First-principles data

## Cu2PdSnSe4 [I-42m, #121]
r²SCAN results
EFG Vzz (Se): 21.0 ×10²¹ V/m²
η of the EFG at Se: 0.33

## hP12-WB2 [P63/mmc]
r²SCAN results
EFG Vzz (W): -10.8 ×10²¹ V/m²
η of the EFG at W: 0.00

## C12H12GdNaO12 [C222_1, #20]
r2SCAN+rVV10 results
EFG Vzz (Na): -0.70 ×10²¹ V/m²
η of the EFG at Na: 0.28
unsigned quadrupole coupling constant (QCC) of Na: 1.75 MHz
highest Na NQR frequency: 0.888 MHz
EFG Vzz (Gd): -7.33 ×10²¹ V/m²
η of the EFG at Gd: 0.85

## KRhF6 [R-3, #148]
r²SCAN results
EFG Vzz (F): 17.8 ×10²¹ V/m²
η of the EFG at F: 0.45